Calculated properties

Within r²SCAN, rhombohedral YRhGe₂ in R3̄m is found to have an Im ε_inter at ħω = 3 eV of 9.7 and an Im ε_inter at ħω = 5 eV of 11.

tetragonal ordered ZrNiCuGa₀.₅Al₀.₅ in P4̄m2 was studied in r²SCAN, where its Im ε_inter at ħω = 3 eV equals 16 and its Im ε_inter at ħω = 5 eV equals 13.

cubic CaPdAu₄ in F4̄3m was studied in r²SCAN, where its Im ε_inter at ħω = 3 eV equals 9.0 and its Im ε_inter at ħω = 5 eV equals 5.6.

hcp Re was studied in r²SCAN, where its Im ε_inter at ħω = 0.5 eV equals 83, its Im ε_inter at ħω = 0.75 eV equals 40, its Im ε_inter at ħω = 1 eV equals 29, its Im ε_inter at ħω = 1.25 eV equals 23, its Im ε_inter at ħω = 1.5 eV equals 22 and its Im ε_inter at ħω = 2 eV equals 22.

tetragonal La₂Au₂Sn in P4/mbm was studied in r²SCAN, where its Im ε_inter at ħω = 3 eV equals 10 and its Im ε_inter at ħω = 5 eV equals 5.9.

tetragonal La₃Ag₂Zn in P4/mmm was studied in r²SCAN, where its Im ε_inter at ħω = 3 eV equals 7.2 and its Im ε_inter at ħω = 5 eV equals 5.4.

Within r2SCAN+rVV10, rhombohedral Zr₅P₂S₄ in R3̄m is found to have an Im ε_inter at ħω = 0.5 eV of 59, an Im ε_inter at ħω = 0.75 eV of 29, an Im ε_inter at ħω = 1 eV of 22, an Im ε_inter at ħω = 1.25 eV of 28, an Im ε_inter at ħω = 1.5 eV of 30 and an Im ε_inter at ħω = 2 eV of 21.

Within r²SCAN, monoclinic Rh₄Sn₃Bi in Pm is found to have an Im ε_inter at ħω = 3 eV of 13 and an Im ε_inter at ħω = 5 eV of 10.

tetragonal Sr₂PdPt₃As₄ in P4̄m2 was studied in r²SCAN, where its Im ε_inter at ħω = 0.5 eV equals 60, its Im ε_inter at ħω = 0.75 eV equals 31, its Im ε_inter at ħω = 1 eV equals 30, its Im ε_inter at ħω = 1.25 eV equals 24, its Im ε_inter at ħω = 1.5 eV equals 24 and its Im ε_inter at ħω = 2 eV equals 9.0.

Within r²SCAN, orthorhombic La₂Cu₃Si₅ in Ibam is found to have an Im ε_inter at ħω = 3 eV of 16 and an Im ε_inter at ħω = 5 eV of 8.8.

SrCu5Ga2 in Immm was studied in r²SCAN, where its Im ε_inter at ħω = 0.5 eV equals 90, its Im ε_inter at ħω = 0.75 eV equals 48, its Im ε_inter at ħω = 1 eV equals 42, its Im ε_inter at ħω = 1.25 eV equals 35, its Im ε_inter at ħω = 1.5 eV equals 24 and its Im ε_inter at ħω = 2 eV equals 7.7.

SrCaPd2 in Amm2 was studied in r²SCAN, where its Im ε_inter at ħω = 0.5 eV equals 34, its Im ε_inter at ħω = 0.75 eV equals 32, its Im ε_inter at ħω = 1 eV equals 35, its Im ε_inter at ħω = 1.25 eV equals 26, its Im ε_inter at ħω = 1.5 eV equals 19 and its Im ε_inter at ħω = 2 eV equals 12.

Within r²SCAN, orthorhombic La₃Ga₃Al₂ in Cmcm is found to have an Im ε_inter at ħω = 0.5 eV of 61, an Im ε_inter at ħω = 0.75 eV of 40, an Im ε_inter at ħω = 1 eV of 30, an Im ε_inter at ħω = 1.25 eV of 23, an Im ε_inter at ħω = 1.5 eV of 21 and an Im ε_inter at ħω = 2 eV of 18.

Within r²SCAN, monoclinic Mg₅Zr in C2/m is found to have an Im ε_inter at ħω = 3 eV of 12 and an Im ε_inter at ħω = 5 eV of 1.9.

Within r²SCAN, orthorhombic ScInSn in Cmcm is found to have an Im ε_inter at ħω = 3 eV of 17 and an Im ε_inter at ħω = 5 eV of 7.9.

tetragonal YIr₂Ge₂ in I4/mmm was studied in r²SCAN, where its Im ε_inter at ħω = 0.5 eV equals 22, its Im ε_inter at ħω = 0.75 eV equals 26, its Im ε_inter at ħω = 1 eV equals 27, its Im ε_inter at ħω = 1.25 eV equals 22, its Im ε_inter at ħω = 1.5 eV equals 15 and its Im ε_inter at ħω = 2 eV equals 15.

rhombohedral SrCa₂Mg₂In₂ in R3̄m was studied in r²SCAN, where its Im ε_inter at ħω = 3 eV equals 10 and its Im ε_inter at ħω = 5 eV equals 3.3.

hexagonal Ba₂Pd in P6₃mc was studied in r2SCAN+rVV10, where its Im ε_inter at ħω = 3 eV equals 6.3 and its Im ε_inter at ħω = 5 eV equals 2.5.

MgFeGa in P4/nmm was studied in r²SCAN, where its Im ε_inter at ħω = 3 eV equals 14 and its Im ε_inter at ħω = 5 eV equals 8.4.

hexagonal ZrMnSi in P6̄2m was studied in r²SCAN, where its Im ε_inter at ħω = 0.5 eV equals 45, its Im ε_inter at ħω = 0.75 eV equals 37, its Im ε_inter at ħω = 1 eV equals 34, its Im ε_inter at ħω = 1.25 eV equals 25, its Im ε_inter at ħω = 1.5 eV equals 24 and its Im ε_inter at ħω = 2 eV equals 23.

Within r²SCAN, ScPdPtAl in F-43m is found to have an Im ε_inter at ħω = 3 eV of 5.8 and an Im ε_inter at ħω = 5 eV of 7.8.

monoclinic Hf₂Ni₂P₃ in C2/m was studied in r²SCAN, where its Im ε_inter at ħω = 3 eV equals 13 and its Im ε_inter at ħω = 5 eV equals 9.8.

tetragonal Zr₃Rh₅Si₂ in P4/mbm was studied in r²SCAN, where its Im ε_inter at ħω = 0.5 eV equals 42, its Im ε_inter at ħω = 0.75 eV equals 34, its Im ε_inter at ħω = 1 eV equals 27, its Im ε_inter at ħω = 1.25 eV equals 21, its Im ε_inter at ħω = 1.5 eV equals 18 and its Im ε_inter at ħω = 2 eV equals 18.

Ru4ZnAl5 in P4/mmm was studied in r²SCAN, where its Im ε_inter at ħω = 3 eV equals 11 and its Im ε_inter at ħω = 5 eV equals 8.5.

tetragonal CaCoRuSi₂ in I4̄m2 was studied in r²SCAN, where its Im ε_inter at ħω = 3 eV equals 11 and its Im ε_inter at ħω = 5 eV equals 5.8.

Within r²SCAN, BaMg3Ni in Pm-3m is found to have an Im ε_inter at ħω = 3 eV of 13 and an Im ε_inter at ħω = 5 eV of 3.4.

Within r²SCAN, orthorhombic Zr₄CuO₂ in Cmcm is found to have an Im ε_inter at ħω = 0.5 eV of 30, an Im ε_inter at ħω = 0.75 eV of 41, an Im ε_inter at ħω = 1 eV of 35, an Im ε_inter at ħω = 1.25 eV of 28, an Im ε_inter at ħω = 1.5 eV of 26 and an Im ε_inter at ħω = 2 eV of 21.

orthorhombic Ag₇Au₃In₂ in Cmmm was studied in r²SCAN, where its Im ε_inter at ħω = 3 eV equals 2.9 and its Im ε_inter at ħω = 5 eV equals 3.5.

TaVPt6 in P4/mmm was studied in r²SCAN, where its Im ε_inter at ħω = 3 eV equals 32 and its Im ε_inter at ħω = 5 eV equals 8.4.

tetragonal BaCuAgSn₂ in I4̄m2 was studied in r²SCAN, where its Im ε_inter at ħω = 0.5 eV equals 21, its Im ε_inter at ħω = 0.75 eV equals 11, its Im ε_inter at ħω = 1 eV equals 10, its Im ε_inter at ħω = 1.25 eV equals 8.6, its Im ε_inter at ħω = 1.5 eV equals 9.1 and its Im ε_inter at ħω = 2 eV equals 13.

Ca2Rh2InSn3 in Cm was studied in r²SCAN, where its Im ε_inter at ħω = 0.5 eV equals 51, its Im ε_inter at ħω = 0.75 eV equals 34, its Im ε_inter at ħω = 1 eV equals 24, its Im ε_inter at ħω = 1.25 eV equals 19, its Im ε_inter at ħω = 1.5 eV equals 16 and its Im ε_inter at ħω = 2 eV equals 13.

Within r²SCAN, Zr4Au2In5 in P2/m is found to have an Im ε_inter at ħω = 0.5 eV of 60, an Im ε_inter at ħω = 0.75 eV of 41, an Im ε_inter at ħω = 1 eV of 33, an Im ε_inter at ħω = 1.25 eV of 27, an Im ε_inter at ħω = 1.5 eV of 26 and an Im ε_inter at ħω = 2 eV of 22.